InGaAs2(100) [zincblende (110)] deposited on cubic CdSe(110) by r²SCAN+rVV10 (remark: not checked against measurements) -> band offset VBM(film) − VBM(substrate) 0.80 eV, band offset CBM(film) − CBM(substrate) 0.11 eV
Ba3Bi2O (Pbam) by r²SCAN+rVV10 -> average Bader charge of Ba 1.32 e, average Bader charge of Bi -1.26 e, average Bader charge of O -1.45 e
YbIn(110)/LaMg3(110) interface by r²SCAN+rVV10 -> work of separation 1.94 J/m^2, minimum interfacial distance 3.16 Å, contact potential 0.13 eV
Y3Cu2 (Cmmm), (001) surface, ending in YCu2 over 2 Y by DFT-r2SCAN -> vacuum work function 3.34 eV
C7H6N6O6 (P-1, No. 2) by r²SCAN+rVV10 -> average electron effective mass 9.70 m_e
Ba2N2Si (Cmce, No. 64) by r²SCAN + SOC (remark: The undoped crystal's own electrons and holes change the coefficient by 10 μV/K or more up to 10²⁰ per cm³ at 300 K, up to 10²⁰ at 600 K and up to 10²¹ at 900 K, and the second set's often at heavier doping and lower temperature too. Those values, of which some even have their sign reversed, hang on the overlap, and on giving electrons and holes the same relaxation time. r2SCAN can close a real gap) -> intrinsic carrier concentration ni at T = 300 K 4.9e+19 cm⁻³, intrinsic carrier concentration ni at T = 600 K 1.4e+20 cm⁻³, intrinsic carrier concentration ni at T = 900 K 2.4e+20 cm⁻³
Se2S (C2) by r²SCAN + SOC -> largest principal value of the undoped σ/τ tensor at 900 K 0.0034 ×10¹⁸ per Ω m s, second-highest principal conductivity over scattering time at 900 K without doping 0.0017 ×10¹⁸ per Ω m s, undoped conductivity-to-relaxation-time ratio in the third most conductive principal direction at 900 K 0.0013 ×10¹⁸ per Ω m s
HfN2Nb (Pmma, No. 51) by DFT-r2SCAN -> formation energy per atom -1.55 eV per atom
HfS6Ti (Pm, No. 6) by r²SCAN+rVV10 -> average electron effective mass 0.98 m_e
Mg0.375Zn0.625S/GaP0.4375As0.5625 heterojunction on a (110) ZnS0.4375Se0.5625 substrate by HSE06 + SOC (remark: this method failed a lab check: barrier for electrons) -> band offset CBM(second layer) − CBM(first layer) 0.130 eV
O6Ra2ReZn (Fm-3m, No. 225) by DFT-r2SCAN -> volume-normalised absorption cross-section of a small spherical particle in water over 400–700 nm 1.3 μm²/μm³, volume-normalised absorption cross-section of a small spherical particle in water over 700–1350 nm 0.22 μm²/μm³
conichalcite calcium copper arsenate hydroxide by DFT-r2SCAN -> shear modulus G 44.7 GPa, E-modulus 115 GPa, Poisson's ratio ν 0.29, mass density 4.34 g/cm³, bulk modulus of elasticity 91.1 GPa, A^U 0.24 [measured: density = 4.29 g/cm³ (conichalcite, calculated from measured cell, X-ray cell)]
Hf2S4Te2Zr (C2/m, No. 12), ultrathin sheet, thickness 1 layer by r²SCAN+D3(BJ) -> energy of cleavage 0.30 J/m^2
In3Te2 (11-20) (R-3m, No. 166), thickness t = 4.3 Å by DFT-r2SCAN (remark: doubtful: it includes the strain energy of another functional's geometry) -> surface energy per unit area 0.27 J/m^2
NiCoO3 (P-1) by r²SCAN+U -> mean Bader atomic volume of nickel 8.3 Å³, mean Bader atomic volume of cobalt 6.7 Å³, mean Bader atomic volume of oxygen 10.2 Å³
melt-quenched amorphous Mo19Ni54Ti27 by DFT-r2SCAN (remark: a learned potential made the glass) -> ρ 7.97 g/cm³
Ba2GaPt6Si (R-3m, No. 166) by DFT-r2SCAN -> volume 21.4 Å³/atom
CdCrInO4 (Imma, No. 74) by r²SCAN+U -> electron DOS effective mass 0.31 m_e, effective conduction band density of states (300 K) 4.3e+18 cm⁻³, splitting between the lowest CB and the next like-spin CB 0.75 eV, hole effective mass mp* 3.7 m_e, valence-band density-of-states effective mass 6.4 m_e, effective density of states in the valence band at 300 K 4.1e+20 cm⁻³
Mo5Nb6Ru (001) (Immm, No. 71), thickness t = 20.3 Å by HISS -> calculated band gap 0.00 eV
GeMoZr (100) (Pnma, No. 62), thickness t = 3.5 Å by DFT (LDA) (remark: doubtful: it includes the strain energy of another functional's geometry) -> surface energy per unit area 2.68 J/m^2
CdMg2Se3 (Cc, No. 9), F substituting for Se, 4a site at (0.37, 0.09, 0.12) by r²SCAN+rVV10 with HSE06 band edges (remark: further charges may be stable) -> (+/-) level relative to the valence band maximum 2.09 eV, (+/-) level's depth below the conduction band minimum 0.80 eV
SiTeTh (I4/mmm, No. 139) by r²SCAN+rVV10 -> thorium 6d density of states at the Fermi energy per eV per thorium atom 0.074, thorium 5f density of states at the Fermi energy per eV per thorium atom 0.12, silicon 3p density of states at the Fermi energy per eV per silicon atom 0.26, tellurium 5s density of states at the Fermi energy per eV per tellurium atom 0.003, tellurium 5p density of states at the Fermi energy per eV per tellurium atom 0.11
Se2Te (C2/m, No. 12) by r²SCAN+rVV10 -> average electron effective mass 0.29 m_e
Gd4GeO8 (Pnma, No. 62), evaluated at temperature T = 300 K by DFT-r2SCAN -> κ_lat 2.8 W/mK, lattice thermal conductivity without isotope scattering 2.9 W/mK, κph with boundary scattering for 100 nm grains 2.3 W/mK, lattice thermal diffusivity αL 1.2 mm²/s, constant-volume heat capacity 2.34 MJ/(m³ K), mode-heat-capacity-weighted average anharmonic linewidth as a percentage of frequency 2.3
Hg5IIn (Imm2, No. 44) by DFT-r2SCAN -> formation energy per atom -0.10 eV per atom
Ag2GeHgS2Te2 (C2, No. 5), free holes by r²SCAN + SOC (remark: The undoped crystal's own electrons and holes change the coefficient by 10 μV/K or more up to 10¹⁹ per cm³ at 600 K and up to 10²⁰ at 900 K, and the second set's often at heavier doping and lower temperature too. Those values, of which some even have their sign reversed, hang on the gap, and on giving electrons and holes the same relaxation time. r2SCAN usually makes a gap too narrow. HSE06 gives these bands a gap of 0.75 eV) -> maximum power factor divided by relaxation time at 300 K with a Seebeck coefficient magnitude of at least 100 μV/K 17 ×10¹⁰ W/(m K² s)
Ag2Br6Rb (C2/m, No. 12) by r²SCAN+rVV10 -> volume 33.8 Å³/atom
SrInBi (Pnma) by r²SCAN+rVV10 -> stiffness coefficient c44 13.5 GPa, stiffness coefficient c55 13.4 GPa, stiffness coefficient c66 22.2 GPa
CGa4N2O (I-42m, No. 121) by DFT-PBEsol -> lowest zone-center optical phonon frequency (negative if imaginary) 164.2 1/cm, directionally averaged lattice thermal conductivity κL at 300 K 52.49 W/mK, in-plane (⊥ c) lattice thermal conductivity at 300 K 51.99 W/mK, lattice thermal conductivity κL along c at 300 K 53.48 W/mK, average lattice thermal conductivity of the isotopically pure crystal at 300 K 54.43 W/mK
Ba4La3Te8Y (R-3m, No. 166) by r²SCAN+rVV10 -> dNN(Y–Te) 3.16 Å, dNN(La–Te) 3.25 Å, dNN(Ba–Te) 3.42 Å
Au4BaSi2 (Cmmm, No. 65) by DFT-r2SCAN -> resistivity × MFP, worst axis 15.5 ×10⁻¹⁶ Ω m²
Ag2HgBr2I2 (P1) by DFT-HSE06 -> calculated min. direct gap 2.290 eV